Simulation summary

With DFT-r2SCAN, we obtain for Ge1 Te2 (space group P-3m1, No. 164) a volume of the unit cell (3 atoms) of 82.81 Å³.
With r2SCAN+rVV10, we obtain for Ag16 In15 Pd1 Se8 Te24 (space group P1, No. 1) a volume of the unit cell of 2022 Å³, a number of atoms in the cell of 64 and a volume per atom of 31.60 Å³.
With DFT-r2SCAN, we obtain for Cu2 Li1 Se4 V1 (space group P-42m, No. 111) a volume of the unit cell of 190.7 Å³, a number of formula units Z of 1 and a volume per atom of 23.83 Å³.
Calculations on B7 Ca9 F2 Li5 O21 (space group P1, No. 1) with DFT-r2SCAN yield a volume of the unit cell (44 atoms) of 508.2 Å³ and a volume per atom of 11.55 Å³.
With DFT-HSE06, we obtain for Ca4 S1 Te4 Zn1 (space group Immm, No. 71) a volume of the unit cell of 584.2 Å³, a number of formula units Z of 2 and a volume per atom of 29.21 Å³.
With DFT-PBEsol, we obtain for O3 Sr2 Zn1 (space group C2/c, No. 15) a volume of the unit cell of 711.5 Å³ and a number of atoms in the cell of 48.
Calculations on Co1 P1 (space group Pnma, No. 62) with MACE-MPA-0 (machine-learned potential) yield a volume of the unit cell (Z = 4) of 90.58 Å³.
With DFT-r2SCAN, we obtain for Be1 Mg1 Se2 (space group I-42d, No. 122) a volume of the unit cell of 341.0 Å³ and a number of formula units Z of 4.
Calculations on K2 Pa1 Se4 Y1 (space group P2/m, No. 10) with r2SCAN+rVV10 yield a volume of the unit cell (8 atoms) of 231.8 Å³ and a volume per atom of 28.98 Å³.
Calculations on Ti4GeTe8 (space group R3m) with r2SCAN+rVV10 yield a volume of the unit cell (hexagonal axes, 39 atoms) of 1073 Å³.
Calculations on wurtzite CdS (space group P63mc, No. 186) with DFT (LDA) yield a volume of the unit cell (4 atoms) of 94.54 Å³.
With DFT-r2SCAN, we obtain for TaSbO5 (space group I4mm) a volume of the unit cell (Z = 2) of 258.0 Å³.
With PBEsol+D3, we obtain for Cs2CaCl4 (space group I4/mmm) a volume of the unit cell (Z = 2) of 477.0 Å³.
With r2SCAN+rVV10, we obtain for Cl14 Pd5 (space group C2/m, No. 12) a volume of the unit cell of 871.0 Å³ and a number of atoms in the cell of 38.
With r2SCAN+U, we obtain for Fe3 H4 Li12 O32 P8 Sn1 (space group P-1, No. 2) a volume of the unit cell of 591.6 Å³ and a number of atoms in the cell of 60.
With DFT-PBEsol, we obtain for Fe1 Ga4 Ir2 (space group C2/m, No. 12) a volume of the unit cell (Z = 2) of 204.4 Å³.
With PET-OMat-S (machine-learned potential), we obtain for Co4 In1 O8 (space group F-43m, No. 216) a volume of the unit cell of 563.3 Å³, a number of atoms in the cell of 52 and a volume per atom of 10.83 Å³.
With DFT-r2SCAN, we obtain for As2 Ca1 Cu4 (space group R-3m, No. 166) a volume of the unit cell (hexagonal axes, 21 atoms) of 332.8 Å³.
Calculations on Li1 S2 Y1 (space group R-3m, No. 166) with DFT (LDA) yield a volume of the unit cell (hexagonal axes, Z = 3) of 228.1 Å³.
With DFT-r2SCAN, we obtain for fcc PdH a volume of the unit cell (8 atoms) of 69.04 Å³ and a volume per atom of 8.630 Å³.
Calculations on Cu1 Ta5 W8 (space group P4/mmm, No. 123) with DFT-r2SCAN yield a volume of the unit cell of 228.1 Å³ and a number of atoms in the cell of 14.
With DFT-HSE06, we obtain for Fe9 O10 (space group P-1, No. 2) a volume of the unit cell (Z = 1) of 195.7 Å³.
Calculations on Ge1 Pd4 Si3 (space group Pm, No. 6) with DFT-PBEsol yield a volume of the unit cell of 119.0 Å³ and a number of formula units Z of 1.
Calculations on Be3 Se5 Te1 Zn3 (space group P3m1, No. 156) with r2SCAN+rVV10 yield a volume of the unit cell (Z = 1) of 248.0 Å³.